First-principles data

Task: estimate the PET-OMat-S (machine-learned potential) result for ZnSe in P63/mmc.
Answer: unit cell volume (4 atoms) 78.21 Å³ and volume per atom 19.55 Å³

Task: estimate the DFT (r2SCAN) result for GaAlB2P4 in No. 156.
Answer: unit cell volume 126.9 Å³, number of formula units Z 1 and volume per atom 15.86 Å³

Q: What does DFT (PBEsol) give for Mg2CdZnO4 in No. 166?
A: The unit cell volume (hexagonal axes) is 248.3 Å³, the number of formula units Z is 3 and the volume per atom is 10.35 Å³.

Q: What does DFT (PBEsol) give for ScVAl2Sb2 in No. 22?
A: The unit cell volume is 446.2 Å³, the number of atoms in the cell is 24 and the volume per atom is 18.59 Å³.

Q: What does DFT (r2SCAN) give for InGa5 in No. 119?
A: The unit cell volume (Z = 4) is 475.7 Å³ and the volume per atom is 19.82 Å³.

Q: What does DFT (r2SCAN) give for SnC2Si5 in No. 8?
A: The unit cell volume (16 atoms) is 243.5 Å³.

Task: estimate the CHGNet 0.3.0 (machine-learned potential) result for HfFeNi6 in P4/mmm.
Answer: unit cell volume 94.89 Å³ and number of formula units Z 1

Q: What does DFT (PBEsol) give for MgSc2SiN4 in No. 121?
A: The unit cell volume (16 atoms) is 199.8 Å³.